DFT results

La4SiAsTe2 (P2/m, No. 10) | r2SCAN+rVV10 | field gradient Vzz (Si) 0.41 ×10²¹ V/m² | field gradient's asymmetry (Si) 0.07 | field gradient Vzz (As) 1.24 ×10²¹ V/m² | field gradient's asymmetry (As) 0.68 | quadrupole coupling size (As) 9.32 MHz | highest NQR line (As) 5.01 MHz
SrCaPdO3 (Imm2, No. 44) | r2SCAN | field gradient Vzz (Sr) 3.13 ×10²¹ V/m² | field gradient's asymmetry (Sr) 0.05 | quadrupole coupling size (Sr) 23.1 MHz | highest NQR line (Sr) 3.85 MHz | field gradient Vzz (Ca) 1.74 ×10²¹ V/m² | field gradient's asymmetry (Ca) 0.80
LaNi10Si2 (P4/nmm, No. 129) | r2SCAN | field gradient Vzz (La) 0.97 ×10²¹ V/m² | field gradient's asymmetry (La) 0.00 | quadrupole coupling size (La) 4.85 MHz | highest NQR line (La) 1.04 MHz | field gradient Vzz (Si) -2.95 ×10²¹ V/m² | field gradient's asymmetry (Si) 0.28
spinel CoCr2O4 (Fd-3m) | r2SCAN+U | field gradient Vzz (Co) 0.00 ×10²¹ V/m² | field gradient Vzz (Cr) -1.52 ×10²¹ V/m² | field gradient's asymmetry (Cr) 0.00 | quadrupole coupling size (Cr) 5.51 MHz | highest NQR line (Cr) 2.75 MHz | field gradient Vzz (O) 1.47 ×10²¹ V/m²
C14H8Cl3N3O5Pb (P-1, No. 2) | r2SCAN+rVV10 | field gradient Vzz (Pb) -17.5 ×10²¹ V/m² | field gradient's asymmetry (Pb) 0.35
CaSbS2F (P4/nmm, No. 129) | r2SCAN+rVV10 | field gradient Vzz (Ca) 1.58 ×10²¹ V/m² | field gradient's asymmetry (Ca) 0.00 | quadrupole coupling size (Ca) 1.56 MHz | highest NQR line (Ca) 0.334 MHz | field gradient Vzz (Sb) -22.0 ×10²¹ V/m² | field gradient's asymmetry (Sb) 0.00
Li3Lu(BO3)2 (P21/c, No. 14) | r2SCAN | field gradient Vzz (Lu) -16.1 ×10²¹ V/m² | field gradient's asymmetry (Lu) 0.64 | quadrupole coupling size (Lu) 1356 MHz | highest NQR line (Lu) 278 MHz | field gradient Vzz (B) 2.76 ×10²¹ V/m² | field gradient's asymmetry (B) 0.03
MoRhPt6 (C2/m, No. 12) | r2SCAN | field gradient Vzz (Mo) 2.03 ×10²¹ V/m² | field gradient's asymmetry (Mo) 0.86 | quadrupole coupling size (Mo) 1.08 MHz | highest NQR line (Mo) 0.293 MHz | field gradient Vzz (Rh) 3.26 ×10²¹ V/m² | field gradient's asymmetry (Rh) 0.81
CaRh6Ge3Sb (P-6m2, No. 187) | r2SCAN | field gradient Vzz (Ca) -1.73 ×10²¹ V/m² | field gradient's asymmetry (Ca) 0.00 | quadrupole coupling size (Ca) 1.71 MHz | highest NQR line (Ca) 0.366 MHz | field gradient Vzz (Ge) 7.88 ×10²¹ V/m² | field gradient's asymmetry (Ge) 0.57
nickel dicyanamide (P42/mnm, No. 136) | r2SCAN | field gradient Vzz (Ni) 4.22 ×10²¹ V/m² | field gradient's asymmetry (Ni) 0.06 | quadrupole coupling size (Ni) 16.5 MHz | highest NQR line (Ni) 8.27 MHz | field gradient Vzz (C) -2.41 ×10²¹ V/m² | field gradient's asymmetry (C) 0.08
TiPt2Zn2 (Cmmm, No. 65) | r2SCAN | field gradient Vzz (Ti) 1.17 ×10²¹ V/m² | field gradient's asymmetry (Ti) 0.81 | quadrupole coupling size (Ti) 6.98 MHz | highest NQR line (Ti) 1.39 MHz | field gradient Vzz (Zn) -2.67 ×10²¹ V/m² | field gradient's asymmetry (Zn) 0.50
V5Cr4Ru (P4/mmm) | r2SCAN | field gradient Vzz (Ru) -1.83 ×10²¹ V/m² | field gradient's asymmetry (Ru) 0.00 | quadrupole coupling size (Ru) 20.4 MHz | highest NQR line (Ru) 6.11 MHz
C12H8FeN4S2 (C2/c) | r2SCAN+rVV10 | field gradient Vzz (Fe) 6.03 ×10²¹ V/m² | field gradient's asymmetry (Fe) 0.19 | field gradient Vzz (S) 21.6 ×10²¹ V/m² | field gradient's asymmetry (S) 0.45 | quadrupole coupling size (S) 36.3 MHz | highest NQR line (S) 18.7 MHz
lithium iodate (P63, No. 173) | r2SCAN | field gradient Vzz (Li) 0.053 ×10²¹ V/m² | field gradient's asymmetry (Li) 0.00 | quadrupole coupling size (Li) 0.051 MHz | highest NQR line (Li) 0.026 MHz | field gradient Vzz (I) -54.7 ×10²¹ V/m² | field gradient's asymmetry (I) 0.00
Ca2YCu4Ge4 (Immm, No. 71) | r2SCAN | field gradient Vzz (Ca) 0.93 ×10²¹ V/m² | field gradient's asymmetry (Ca) 0.51 | quadrupole coupling size (Ca) 0.919 MHz | highest NQR line (Ca) 0.192 MHz | field gradient Vzz (Y) -3.45 ×10²¹ V/m² | field gradient's asymmetry (Y) 0.42
CaLaBi6 (P4/mmm, No. 123) | r2SCAN+rVV10 | field gradient Vzz (Ca) 0.14 ×10²¹ V/m² | field gradient's asymmetry (Ca) 0.00 | quadrupole coupling size (Ca) 0.140 MHz | highest NQR line (Ca) 0.030 MHz | field gradient Vzz (La) 0.29 ×10²¹ V/m² | field gradient's asymmetry (La) 0.00
V2Co9Ga (P4/mmm) | r2SCAN | field gradient Vzz (V) 0.70 ×10²¹ V/m² | field gradient's asymmetry (V) 0.00 | quadrupole coupling size (V) 0.885 MHz | highest NQR line (V) 0.190 MHz | field gradient Vzz (Ga) 0.83 ×10²¹ V/m² | field gradient's asymmetry (Ga) 0.00
Ta6MoMn5 (Cmmm) | r2SCAN | field gradient Vzz (Mo) -1.20 ×10²¹ V/m² | field gradient's asymmetry (Mo) 0.04 | quadrupole coupling size (Mo) 0.639 MHz | highest NQR line (Mo) 0.192 MHz
Hf3Mo2Zn (Cmmm, No. 65) | r2SCAN | field gradient Vzz (Mo) -5.97 ×10²¹ V/m² | field gradient's asymmetry (Mo) 0.53 | quadrupole coupling size (Mo) 3.18 MHz | highest NQR line (Mo) 0.908 MHz | field gradient Vzz (Zn) 1.54 ×10²¹ V/m² | field gradient's asymmetry (Zn) 0.53
CaZn12 (I4/mmm) | r2SCAN | field gradient Vzz (Ca) 0.33 ×10²¹ V/m² | field gradient's asymmetry (Ca) 0.00 | quadrupole coupling size (Ca) 0.328 MHz | highest NQR line (Ca) 0.070 MHz
CaMn2HfO6 (R3, No. 146) | r2SCAN+U | field gradient Vzz (Ca) 2.33 ×10²¹ V/m² | field gradient's asymmetry (Ca) 0.00 | quadrupole coupling size (Ca) 2.30 MHz | highest NQR line (Ca) 0.493 MHz | field gradient Vzz (Hf) 20.6 ×10²¹ V/m² | field gradient's asymmetry (Hf) 0.00
MgTe6O13 (R-3, No. 148) | r2SCAN | field gradient Vzz (Mg) 0.136 ×10²¹ V/m² | field gradient's asymmetry (Mg) 0.00 | quadrupole coupling size (Mg) 0.654 MHz | highest NQR line (Mg) 0.196 MHz
CsVBr3 (P63/mmc, No. 194) | r2SCAN+U+rVV10 | field gradient Vzz (Cs) 3.02 ×10²¹ V/m² | field gradient's asymmetry (Cs) 0.00 | quadrupole coupling size (Cs) 0.251 MHz | highest NQR line (Cs) 0.054 MHz | field gradient Vzz (V) -0.26 ×10²¹ V/m² | field gradient's asymmetry (V) 0.02
Mg3Rh4Ga (P4/mmm, No. 123) | r2SCAN | field gradient Vzz (Ga) 0.05 ×10²¹ V/m² | field gradient's asymmetry (Ga) 0.00 | quadrupole coupling size (Ga) 0.190 MHz | highest NQR line (Ga) 0.095 MHz